{"formula": "Rb2Ti2O5", "sg": "C2/m", "xc": "r²SCAN", "mean Bader charge (Rb) [e]": 0.86, "mean Bader charge (Ti) [e]": 2.24, "mean Bader charge (O) [e]": -1.24}
{"formula": "Cs3PaU2O9", "sg": "P-3m1", "xc": "r²SCAN", "electrons per atom (filled shells, U 6d)": 1.6, "band centre from the valence band top (filled shells, U 6d) [eV]": -4.21, "electrons per atom (filled shells, U 5f)": 2.6, "band centre from the valence band top (filled shells, U 5f) [eV]": -1.80, "electrons per atom (filled shells, O 2p)": 4.7, "band centre from the valence band top (filled shells, O 2p) [eV]": -3.03}
{"formula": "Y2Sc5Ni2", "sg": "Cmce", "xc": "r²SCAN", "mean Bader charge (Y) [e]": 0.27, "mean Bader charge (Sc) [e]": 0.71, "mean Bader charge (Ni) [e]": -2.04}
{"formula": "Ca2NF", "sg": "Fd-3m", "case": "(001) surface, 12.3 Å film", "xc": "PBEsol+D3(BJ)", "surface electron affinity [eV]": 0.49}
{"formula": "β-TeO2", "sg": "Pbca", "xc": "r2SCAN+rVV10", "electron density of states mass [m_e]": 1.6, "effective density of conduction states at 300 K [per cm³]": 5e+19, "distance to the next conduction band [eV]": 0.00, "hole mass [m_e]": 1.1, "hole density of states mass [m_e]": 1.2, "effective density of valence states at 300 K [per cm³]": 3.2e+19}
{"formula": "K2ScSi4O10F", "sg": "I4/m", "xc": "r²SCAN", "hole mass (in the ab plane) [m_e]": 2.7, "hole mass (along c) [m_e]": 20}
{"formula": "C6H18HgMnN4Sb2Se5", "sg": "P-1", "xc": "HSE06", "computed layer band gap [eV]": 2.08}
{"formula": "Cu4CdZnSn2S8", "sg": "P-42m", "xc": "r²SCAN", "rms displacement along one axis at 298 K (Cu) [Å]": 0.130, "rms displacement along one axis at 298 K (Cd) [Å]": 0.120, "rms displacement along one axis at 298 K (Zn) [Å]": 0.110, "rms displacement along one axis at 298 K (Sn) [Å]": 0.094, "rms displacement along one axis at 298 K (S) [Å]": 0.099}
{"formula": "(1 1 4)-oriented AgCuZnGeTe4 surface", "sg": "I-4", "xc": "r2SCAN+rVV10", "remark": "may be polar", "surface energy [J/m²]": 0.54}
{"formula": "Tl2VBr2Cl4", "sg": "C2/m", "xc": "r2SCAN+U+rVV10", "nearest neighbours (V–Cl) [Å]": 2.29, "nearest neighbours (V–Br) [Å]": 2.52, "nearest neighbours (Tl–Cl) [Å]": 3.30}
{"formula": "PdCo3Ni4Ge4", "sg": "P3m1", "xc": "r²SCAN", "remark": "doubtful: the cells may be in different spin or electronic states, so their differences needn't come from the stated change", "lattice constant a [Å]": 3.971, "lattice constant c [Å]": 10.64, "density [g/cm³]": 9.241, "mean distance to the nearest neighbour [Å]": 2.367}
{"formula": "MnTe5", "sg": "P2/m", "xc": "PBEsol+SOC", "computed band gap [eV]": 0.00}
{"formula": "Ca4AlP", "sg": "P2/c", "xc": "r²SCAN", "volume [Å³ per atom]": 33.5}
{"formula": "orthorhombic perovskite ScAlO3", "case": "O vacancy, 8d: 0.19, 0.56, 0.69", "xc": "r2SCAN with HSE06 band edges", "emission width at 300 K (hole capture at charge +1) [eV]": 0.71}
{"formula": "Au8ZnGa2", "sg": "P-1", "xc": "r²SCAN", "bulk modulus [GPa]": 124}
{"formula": "CaRh2", "sg": "Fd-3m", "xc": "PBEsol", "density of states within about 0.2 eV of the Fermi level [states/eV per atom]": 1.103}
{"formula": "Ba3ThF10", "sg": "Cmcm", "xc": "r²SCAN", "hole mass (along c) [m_e]": 1.7}
{"formula": "Sr6YAl(BO3)6", "sg": "R-3", "case": "O vacancy, Wyckoff site 18f, x = 0.01, y = 0.26, z = 0.2", "xc": "r2SCAN with HSE06 band edges", "unpaired electrons (charge +2)": 0.00, "unpaired electrons (charge 0)": 0.00, "unpaired electrons (charge -1)": 1, "unpaired electrons (charge -2)": 0.00}
{"formula": "Rb2Zn2OSe2", "sg": "C2/m", "case": "+2% uniaxial strain parallel to [100]", "xc": "DD-r2SCANH", "computed band gap [eV]": 3.82}
{"formula": "PmSc(BO3)2", "sg": "R-3", "xc": "HSE06", "remark": "4f levels left out", "computed least direct gap [eV]": 6.50}
{"formula": "I4/mmm CaO2 (001) on top of P6_3/mmc WSe2 (0001)", "xc": "r2SCAN+rVV10 with HSE06 band edges", "valence offset (film less substrate) [eV]": -1.54, "conduction offset (film less substrate) [eV]": 2.15}
{"formula": "Ti4SiN3", "sg": "P6_3/mmc", "xc": "r²SCAN", "rms displacement along one axis at 298 K (Ti) [Å]": 0.057, "rms displacement along one axis at 298 K (Si) [Å]": 0.093, "rms displacement along one axis at 298 K (N) [Å]": 0.058}
{"formula": "TlCrF6", "sg": "R-3", "case": "+0.75% (0001) biaxial strain", "xc": "PBEsol+DMFT", "largest lasting moment of a d shell in the paramagnet [μB]": 2.927, "largest instantaneous moment of a d shell [μB]": 3.018}
{"formula": "LaCo2SiP", "sg": "I4mm", "xc": "r2SCAN+SOC", "magnetic anisotropy constant [MJ/m³]": -1.28, "spin magnetisation [T]": 0.23}